DFT results

Crystal	Space group	Functional	Result
C22H28K2O14	P-1	r2SCAN+rVV10	24 component of the elastic stiffness tensor in Voigt notation -2.7 GPa; 25 component of the elastic stiffness tensor in Voigt notation 2.0 GPa; 26 component of the elastic stiffness tensor in Voigt notation -9.1 GPa; 34 component of the elastic stiffness tensor in Voigt notation 2.8 GPa; 35 component of the elastic stiffness tensor in Voigt notation -0.9 GPa; 36 component of the elastic stiffness tensor in Voigt notation -3.8 GPa
La$_{2}$RhPt	#11	DFT (r2SCAN)	11 component of the elastic stiffness tensor in Voigt notation 99.8 GPa; 12 component of the elastic stiffness tensor in Voigt notation 78.5 GPa; 13 component of the elastic stiffness tensor in Voigt notation 60.8 GPa; 22 component of the elastic stiffness tensor in Voigt notation 110 GPa; 23 component of the elastic stiffness tensor in Voigt notation 81.1 GPa; 33 component of the elastic stiffness tensor in Voigt notation 117 GPa
Hf3Zr3ZnSb2	P-62m	DFT (r2SCAN)	11 component of the elastic stiffness tensor in Voigt notation 224 GPa; 12 component of the elastic stiffness tensor in Voigt notation 82.0 GPa; 13 component of the elastic stiffness tensor in Voigt notation 81.2 GPa; 33 component of the elastic stiffness tensor in Voigt notation 171 GPa; 44 component of the elastic stiffness tensor in Voigt notation 81.9 GPa
Fe$_{2}$SeS$_{3}$	#6	DFT (r2SCAN)	46 component of the elastic stiffness tensor in Voigt notation -1.3 GPa
Ti$_{5}$Ni$_{4}$P$_{4}$	#87	DFT (r2SCAN)	11 component of the elastic stiffness tensor in Voigt notation 335 GPa; 12 component of the elastic stiffness tensor in Voigt notation 109 GPa; 13 component of the elastic stiffness tensor in Voigt notation 140 GPa; 33 component of the elastic stiffness tensor in Voigt notation 312 GPa; 44 component of the elastic stiffness tensor in Voigt notation 126 GPa; 66 component of the elastic stiffness tensor in Voigt notation 110 GPa
TiMoPd$_{6}$	#25	DFT (r2SCAN)	11 component of the elastic stiffness tensor in Voigt notation 350 GPa; 12 component of the elastic stiffness tensor in Voigt notation 129 GPa; 13 component of the elastic stiffness tensor in Voigt notation 151 GPa; 22 component of the elastic stiffness tensor in Voigt notation 361 GPa; 23 component of the elastic stiffness tensor in Voigt notation 148 GPa; 33 component of the elastic stiffness tensor in Voigt notation 327 GPa
Sc2MgIn	Fm-3m	DFT (r2SCAN)	11 component of the elastic stiffness tensor in Voigt notation 73.9 GPa; 12 component of the elastic stiffness tensor in Voigt notation 60.0 GPa; 44 component of the elastic stiffness tensor in Voigt notation 69.0 GPa
RbPO$_{3}$	#14	DFT (r2SCAN)	44 component of the elastic stiffness tensor in Voigt notation 21.8 GPa; 55 component of the elastic stiffness tensor in Voigt notation 15.0 GPa; 66 component of the elastic stiffness tensor in Voigt notation 14.1 GPa; 15 component of the elastic stiffness tensor in Voigt notation 1.4 GPa; 25 component of the elastic stiffness tensor in Voigt notation 7.4 GPa; 35 component of the elastic stiffness tensor in Voigt notation 2.8 GPa
Cu2ZrSeS2	C2/m	DFT (r2SCAN)	44 component of the elastic stiffness tensor in Voigt notation 13.8 GPa; 55 component of the elastic stiffness tensor in Voigt notation 35.0 GPa; 66 component of the elastic stiffness tensor in Voigt notation 21.0 GPa; 15 component of the elastic stiffness tensor in Voigt notation 15.3 GPa; 25 component of the elastic stiffness tensor in Voigt notation 13.1 GPa; 35 component of the elastic stiffness tensor in Voigt notation 15.0 GPa
Sc$_{3}$Zr$_{2}$	#12	DFT (r2SCAN)	44 component of the elastic stiffness tensor in Voigt notation 31.3 GPa; 55 component of the elastic stiffness tensor in Voigt notation 35.6 GPa; 66 component of the elastic stiffness tensor in Voigt notation 35.9 GPa; 15 component of the elastic stiffness tensor in Voigt notation -2.0 GPa; 25 component of the elastic stiffness tensor in Voigt notation -4.1 GPa; 35 component of the elastic stiffness tensor in Voigt notation 0.3 GPa
Zr2AuN	No. 63	DFT (r2SCAN)	44 component of the elastic stiffness tensor in Voigt notation 102 GPa; 55 component of the elastic stiffness tensor in Voigt notation 95.8 GPa; 66 component of the elastic stiffness tensor in Voigt notation 43.1 GPa
MgRh$_{3}$(SO$_{4}$)$_{6}$	#146	DFT (r2SCAN)	11 component of the elastic stiffness tensor in Voigt notation 108 GPa; 12 component of the elastic stiffness tensor in Voigt notation 30.1 GPa; 13 component of the elastic stiffness tensor in Voigt notation 49.2 GPa; 33 component of the elastic stiffness tensor in Voigt notation 107 GPa; 44 component of the elastic stiffness tensor in Voigt notation 50.5 GPa; 14 component of the elastic stiffness tensor in Voigt notation -6.9 GPa
Ti$_{3}$P	#86	DFT (r2SCAN)	11 component of the elastic stiffness tensor in Voigt notation 266 GPa; 12 component of the elastic stiffness tensor in Voigt notation 99.5 GPa; 13 component of the elastic stiffness tensor in Voigt notation 87.7 GPa; 33 component of the elastic stiffness tensor in Voigt notation 268 GPa; 44 component of the elastic stiffness tensor in Voigt notation 85.1 GPa; 66 component of the elastic stiffness tensor in Voigt notation 90.7 GPa
Re$_{4}$Al$_{11}$	#2	DFT (r2SCAN)	11 component of the elastic stiffness tensor in Voigt notation 270 GPa; 12 component of the elastic stiffness tensor in Voigt notation 91.5 GPa; 13 component of the elastic stiffness tensor in Voigt notation 94.7 GPa; 22 component of the elastic stiffness tensor in Voigt notation 309 GPa; 23 component of the elastic stiffness tensor in Voigt notation 95.7 GPa; 33 component of the elastic stiffness tensor in Voigt notation 321 GPa
Sr$_{2}$RuO$_{5}$	#62	DFT (r2SCAN)	44 component of the elastic stiffness tensor in Voigt notation 50.4 GPa; 55 component of the elastic stiffness tensor in Voigt notation 50.9 GPa; 66 component of the elastic stiffness tensor in Voigt notation 39.9 GPa
Cs2Mn(SO4)2·6H2O	P21/c	r2SCAN+U	44 component of the elastic stiffness tensor in Voigt notation 8.4 GPa; 55 component of the elastic stiffness tensor in Voigt notation 12.5 GPa; 66 component of the elastic stiffness tensor in Voigt notation 5.1 GPa; 15 component of the elastic stiffness tensor in Voigt notation -5.9 GPa; 25 component of the elastic stiffness tensor in Voigt notation 0.4 GPa; 35 component of the elastic stiffness tensor in Voigt notation -4.1 GPa
La$_{2}$NiB$_{10}$	#55	DFT (r2SCAN)	11 component of the elastic stiffness tensor in Voigt notation 377 GPa; 12 component of the elastic stiffness tensor in Voigt notation 116 GPa; 13 component of the elastic stiffness tensor in Voigt notation 53.9 GPa; 22 component of the elastic stiffness tensor in Voigt notation 386 GPa; 23 component of the elastic stiffness tensor in Voigt notation 48.9 GPa; 33 component of the elastic stiffness tensor in Voigt notation 481 GPa
CrFe$_{2}$GaN	#12	DFT (r2SCAN)	46 component of the elastic stiffness tensor in Voigt notation 1.2 GPa
CrB-type ZrPd	-	DFT (r2SCAN)	44 component of the elastic stiffness tensor in Voigt notation 74.9 GPa; 55 component of the elastic stiffness tensor in Voigt notation 68.6 GPa; 66 component of the elastic stiffness tensor in Voigt notation 9.0 GPa
Bi$_{3}$IrS$_{6}$	#11	r2SCAN+rVV10	11 component of the elastic stiffness tensor in Voigt notation 67.9 GPa; 12 component of the elastic stiffness tensor in Voigt notation 25.2 GPa; 13 component of the elastic stiffness tensor in Voigt notation 21.6 GPa; 22 component of the elastic stiffness tensor in Voigt notation 126 GPa; 23 component of the elastic stiffness tensor in Voigt notation 26.9 GPa; 33 component of the elastic stiffness tensor in Voigt notation 53.9 GPa
La$_{3}$Al$_{2}$Si$_{2}$	#71	DFT (r2SCAN)	11 component of the elastic stiffness tensor in Voigt notation 157 GPa; 12 component of the elastic stiffness tensor in Voigt notation 42.5 GPa; 13 component of the elastic stiffness tensor in Voigt notation 28.0 GPa; 22 component of the elastic stiffness tensor in Voigt notation 101 GPa; 23 component of the elastic stiffness tensor in Voigt notation 41.0 GPa; 33 component of the elastic stiffness tensor in Voigt notation 139 GPa
Ba3Sr4In4	Immm	DFT (r2SCAN)	44 component of the elastic stiffness tensor in Voigt notation 2.5 GPa; 55 component of the elastic stiffness tensor in Voigt notation 10.2 GPa; 66 component of the elastic stiffness tensor in Voigt notation 13.1 GPa
POCl$_{2}$F	#14	r2SCAN+rVV10	11 component of the elastic stiffness tensor in Voigt notation 19.2 GPa; 12 component of the elastic stiffness tensor in Voigt notation 7.6 GPa; 13 component of the elastic stiffness tensor in Voigt notation 2.9 GPa; 22 component of the elastic stiffness tensor in Voigt notation 16.8 GPa; 23 component of the elastic stiffness tensor in Voigt notation 9.7 GPa; 33 component of the elastic stiffness tensor in Voigt notation 18.5 GPa
Fe$_{2}$RhPt$_{6}$	#12	DFT (r2SCAN)	46 component of the elastic stiffness tensor in Voigt notation 5.0 GPa